{"compound": "hexagonal MgSnS2", "space_group": "P6_3mc", "method": "rVV10", "volume of the conventional unit cell [Å³]": 205.5, "number of formula units Z": 2}
{"compound": "D022 tantalum trialuminide", "method": "BLYP", "conventional cell volume (Z = 2) [Å³]": 131.3}